Computed values

AgMg2GaTe4 (I-42m, #121) by AMSET without the carriers' screening of phonons (r²SCAN's bands fitted to HSE06's, with spin-orbit coupling) → mobility of holes at 600 K by AMSET 17 cm²/(V s), peak power factor with holes at 600 K by AMSET 10.6 μW/(cm K²), Seebeck coefficient with 10¹⁹ holes per cm³ at 600 K by AMSET 404 μV/K, peak figure of merit with holes at 600 K for an assumed lattice 0.46, mobility of holes at 600 K by AMSET along the second-best axis 17 cm²/(V s), rate at which polar phonons scatter holes in the pure crystal at 600 K 125.6 per ps
NaSbI4 (C2/m, #12) by AMSET without the carriers' screening of phonons (r²SCAN's bands fitted to HSE06's, with spin-orbit coupling) → mobility of holes at 600 K by AMSET 1 cm²/(V s), peak power factor with holes at 600 K by AMSET 1.7 μW/(cm K²), Seebeck coefficient with 10¹⁹ holes per cm³ at 600 K by AMSET 549 μV/K, peak figure of merit with holes at 600 K for an assumed lattice 0.10, mobility of holes at 600 K by AMSET along the second-best axis 1 cm²/(V s), rate at which polar phonons scatter holes in the pure crystal at 600 K 1143.1 per ps
HgAsP (C2221, #20), temperature: 600, bands: hse06, carriers: holes, doping: 19 by AMSET without the carriers' screening of phonons (r²SCAN's bands fitted to HSE06's, with spin-orbit coupling) → mobility of holes at 600 K by AMSET 57 cm²/(V s), mobility of holes at 600 K by AMSET along the second-best axis 63 cm²/(V s), share of polar phonons in the pure crystal's scattering of holes at 600 K 96 %, rate at which polar phonons scatter holes in the pure crystal at 600 K 59.6 per ps, mobility with 10¹⁹ holes per cm³ at 600 K by AMSET 45 cm²/(V s), conductivity with 10¹⁹ holes per cm³ at 600 K by AMSET 72 S/cm